MgZnSi2O6 [Pbca] was studied in r2SCAN meta-GGA, where its energy offset between the first and second valence bands equals 0.00 eV.